* VHfO$_4$ in I$\bar{4}$m2: GGA-PBE cell volume 151.0 Å³, number of atoms in the cell 12, volume per atom 12.58 Å³
* Bi$_2$NiCu$_3$Au$_2$ in Amm2: MACE-MPA-0 (machine-learned potential) cell volume 292.0 Å³, number of atoms in the cell 16
* TiZr$_2$HfSe$_8$ in C2/m: r2SCAN+D3(BJ) cell volume 604.7 Å³, number of atoms in the cell 24
* Ti16N17 in P-6m2: r2SCAN meta-GGA cell volume 313.8 Å³, number of formula units Z 1
* Ge$_3$Sb$_4$ in P6$_3$/m: PET-OMAD-S (machine-learned potential) cell volume (Z = 2) 452.0 Å³
* Zn$_4$MgSe$_4$S in C2: GGA-PBEsol (remark: doubtful: it relaxed to a cell whose proportions differ from the given one's by over 8%) cell volume (20 atoms) 447.9 Å³
* BiCa$_3$I$_3$ in Pm$\bar{3}$m: r2SCAN+rVV10 cell volume (7 atoms) 257.9 Å³
* Pt$_2$SrB in P6$_2$22: r2SCAN meta-GGA cell volume 209.0 Å³, number of formula units Z 3
* W$_{12}$In$_7$ZnO$_{48}$ in P1: r2SCAN meta-GGA cell volume (Z = 1) 1236 Å³
* LuBe$_2$B$_2$O$_7$H in C2: r2SCAN+rVV10 cell volume (Z = 2) 252.5 Å³
* indium(II) sulfide (InS) in P4$_1$2$_1$2: r2SCAN+rVV10 cell volume (Z = 8) 358.6 Å³, volume per atom 22.41 Å³
* NbZr$_7$N$_8$ in Fm$\bar{3}$m: r2SCAN meta-GGA cell volume (64 atoms) 760.3 Å³
* CuIrTi in Cmcm: DFT-LDA cell volume 166.1 Å³, number of formula units Z 4
* praseodymium hexaboride (PrB$_6$) in Pm$\bar{3}$m: vdW-DF3-opt2 cell volume 70.42 Å³, number of atoms in the cell 7
* NpCrNa$_2$Se$_4$ in P2/m: r2SCAN meta-GGA cell volume 191.4 Å³, number of atoms in the cell 8
* ZnMgS$_2$ in I$\bar{4}$2d: r2SCAN meta-GGA cell volume 337.6 Å³, number of formula units Z 4, volume per atom 21.10 Å³